DFT results

formula	space group	functional	result
Na4SrFe3(PO4)4	No. 6	HSE06, on the structure from r²SCAN+U	high-frequency dielectric constant 2.76
AlPS4 (aluminum thiophosphate)	No. 16	hybrid DFT (HSE06)	high-frequency dielectric constant 3.70; index of refraction 1.92; optical anisotropy Δn 0.099; sub-bandgap reflectance 0.100; optical polarizability 17.1 Å³ per formula unit